Simulation summary

| compound | symmetry | system | method | remark | result |
|---|---|---|---|---|---|
| YbZnSn | P63mc, hexagonal | holes | r2SCAN+SOC | The undoped crystal's own electrons and holes change the coefficient by 10 μV/K or more up to 10²¹ per cm³ at 300 K, up to 10²¹ at 600 K and up to 10²¹ at 900 K, and the second set's often at heavier doping and lower temperature too. Those values, of which some even have their sign reversed, hang on the overlap, and on giving electrons and holes the same relaxation time. r2SCAN can close a real gap | S (600 K, doping 1e+18 cm⁻³) -68 μV/K; S (600 K, doping 1e+19 cm⁻³) -68 μV/K; S (600 K, doping 1e+20 cm⁻³) -68 μV/K; S (600 K, doping 1e+21 cm⁻³) -74 μV/K |
| C10H13BrO4S | P-1, triclinic | - | r2SCAN+rVV10 | - | electron effective mass me* (21° off the b-axis) 6.0 m₀; electron effective mass at 14° from [1−11] 9.1 m₀; mn* at 25° to the bc-plane normal 17 m₀ |
| Tl2PbZrS4 | C2/c, monoclinic | - | an optimally tuned hybrid (PBE-based, with a spin-orbit correction) | - | offset of the lowest direct gap above the band gap, calculated with the optimally tuned hybrid 0.95 eV |
| Rh2O3(II)-type Fe2O3 | Pbcn, orthorhombic | P at the O position (P_O) (site 1 of 2), 1 in every 24 substituted | r2SCAN+rVV10 | - | highest spin moment of any atom 4.041 μB |
| AgAu2Sn2 | Immm, orthorhombic | - | r²SCAN | - | L* (CIELAB colour) 91; a* (CIELAB colour) 2; CIE b* 0.00; C*ab 2 |
| C13H14O2S2 | P-1, triclinic | - | r2SCAN+rVV10 | - | V/N 9.7 Å³ per atom |
| Zn2SnSiN4 | P21/c | - | r2SCAN+rVV10 | - | crystal density 5.76 g/cm³; decomposition energy ΔEd (compound minus competing phases) 59 meV atom⁻¹; atomization energy per atom 4.38 eV per atom |
| TiSi3O8 | P2/m, monoclinic | +1.5% (001) biaxial strain, out-of-plane dimension fixed | revTPSS | - | me* 1.07 m₀ |
| Ba2AgHg4Sb3 | P-4m2 | - | PBEsol | - | formation enthalpy -0.41 eV per atom |
| a-Zr0.77Ni0.09Ta0.06P0.08 | - | - | r²SCAN | a learned potential made the glass | mass per unit volume 7.071 g/cm³; average coordination number 12.25; mean nearest-neighbour bond distance 3.101 Å; per-atom formation energy -0.209 eV per atom |
| BaCa2MgAg4 | R-3m, rhombohedral | - | r²SCAN | - | volume-specific absorption cross-section σ_abs/V of a small sphere in H₂O (400–700 nm) 43 μm²/μm³; volume-specific absorption cross-section σ_abs/V of a small sphere in H₂O (700–1350 nm) 4.6 μm²/μm³ |
| LaHBrI | R3m, rhombohedral | in the unit cell of LaFBrI | DD-PBE0 | - | calculated direct band gap 5.079 eV |